DFT results

Calculations on YAG (110) (Ia-3d) with a Sm₂O₂Te (103) (I4/mmm) overlayer with r2SCAN+rVV10 with HSE06 band edges (remark: 4f levels left out) yield a valence band lineup (Sm₂O₂Te measured from Y₃Al₅O₁₂) of 3.28 eV and a conduction band lineup (Sm₂O₂Te measured from Y₃Al₅O₁₂) of -0.94 eV.
Calculations on a H interstitial in lanthanum oxysulfate in C2/c, monoclinic (at the defect's most favorable μ limit) with r2SCAN with HSE06 band edges yield a formation energy (EF = Eg/2) of 1.47 eV.
With r2SCAN, we obtain for Hf₃NiRhAuAl₃ in P-6, hexagonal an average QTAIM charge of Hf of 1.63 e, an average QTAIM charge of Ni of -3.15 e, an average QTAIM charge of Rh of -2.71 e, an average QTAIM charge of Au of -2.64 e and an average QTAIM charge of Al of 1.20 e.
With r2SCAN+U, we obtain for norrishite (KLiMn₂Si₄O₁₂) (evaluated at temperature T = 300 K) a phononic part of the thermal conductivity of 5.8 W/m-K, a kL (no isotope scattering) of 5.8 W/m-K, a phonon thermal conductivity κph in grains of size 100 nm of 5.2 W/m-K, a lattice thermal diffusivity of 2.5 mm²/s, a CV of 2.33 MJ/(m³ K) and an anharmonic phonon line width in % of frequency (heat-capacity-weighted average) of 3.4.
With r2SCAN, we obtain for Pd₂PtGa in P4/mmm, tetragonal a gallium 4p occupation number per atom of 2.0 and an occupied Ga 4p band centre relative to EF of -4.19 eV.
Calculations on Ba3In2Al3 in P63/mmc with r2SCAN yield a density of states at the Fermi energy of 0.41 per eV per atom.
With r2SCAN+D3(BJ), we obtain for ScBiSbInO₆ in R3, rhombohedral (at a pressure of 2 GPa) a lowest ω_opt(Γ) (< 0 if imaginary) of 85.55 1/cm, a mean clamped-ion dielectric constant of 5.028, an isotropically averaged refractive index n(λ → ∞) of 2.242 and a birefringence Δn (ne − no) of -0.101.
Calculations on magnesium molybdate in P2/c, monoclinic with r2SCAN yield a mean Mg Bader volume of 4.7 Å3, a mean Mo Bader volume of 8.9 Å3 and a mean O Bader volume of 14.9 Å3.
Calculations on Rb2TiCl4Br2 in I4/mmm (+2.4% biaxial strain in the (001) plane, other dimensions held) with HSE06 yield a mean nearest-neighbour (NN) spacing of 2.688 Å, a minimum first-shell coordination distance d_min of Cl of 2.337 Å and a longest Cl bond length in the first coordination shell of 2.337 Å.
Calculations on a H interstitial in AgCuCdGeSe₄ in I-4, tetragonal (at the defect's most favorable μ limit) with r2SCAN+rVV10 with HSE06 band edges yield a defect formation energy of the +1 charge state for EF at the valence band edge of 0.98 eV, a defect formation energy of the 0 charge state for EF at the valence band edge of 1.79 eV and a defect formation energy of the -1 charge state for EF at the valence band edge of 2.69 eV.
Calculations on conduction electrons in Bi₂In₂Se₅ in P-3m1, trigonal with r2SCAN + spin-orbit coupling (remark: The undoped crystal's own electrons and holes change the coefficient by 10 μV/K or more up to 10²¹ per cm³ at 300 K, up to 10²¹ at 600 K and up to 10²¹ at 900 K, and the second set's often at heavier doping and lower temperature too. Those values, of which some even have their sign reversed, hang on the overlap, and on giving electrons and holes the same relaxation time. r2SCAN can close a real gap. HSE06 gives these bands no gap) yield a thermoelectric power (TEP) at 900 K with doping of 1e+19 per cubic centimetre of -4 μV/K and a thermoelectric power (TEP) at 900 K with doping of 1e+21 per cubic centimetre of -38 μV/K.
With r2SCAN, we obtain for PdPt2Cu in R-3m a volume-normalised absorption cross-section of a small spherical particle in water over 400–700 nm of 15 μm²/μm³ and a volume-normalised absorption cross-section of a small spherical particle in water over 700–1350 nm of 2.8 μm²/μm³.
Calculations on a substitutional Cl impurity at the O site in ZrSi₂O₆ in C2/c, monoclinic (Wyckoff position 8f (0.14, 0.26, 0.21)) with r2SCAN with HSE06 band edges (remark: further charges may be stable) yield a spectral width of the emission at T = 300 K (h⁺ capture, initial q = 0) of 0.73 eV.
Calculations on the (101) surface plane of YSc in Pmma, orthorhombic (Sc termination above Y) with r2SCAN yield a vacuum work function of 3.28 eV.
With r2SCAN+rVV10, we obtain for a neutral missing Ag atom in stannite Ag₂CdGeSe₄ (in the silver-rich limit) an E_f of 0.33 eV.
Calculations on AgTaWMo in Pm, monoclinic with rev-vdW-DF2 (remark: doubtful: it includes the strain energy of another functional's geometry) yield a ΔEf of 0.32 eV/atom.